Within r2SCAN+rVV10, Al$_2$BiAs (P$\bar{4}$m2, No. 115) is found to have a total spin moment of 0.00 μB per formula unit.
Within r2SCAN, La2YBi3Te2 (I4/mmm) is found to have a total magnetic moment of 0.00 μB/formula unit.